Calculations on monoclinic RuCo<sub>2</sub>Sr<sub>6</sub>O<sub>12</sub> (space group C2/m) with r²SCAN+U yield a transport spin polarisation of 100 %.